r2SCAN meta-GGA predicts that ordered BiTa0.5Nb0.5O4 (P2/c) has an average Nb-site bond length (4 nearest neighbors) of 1.848 angstrom.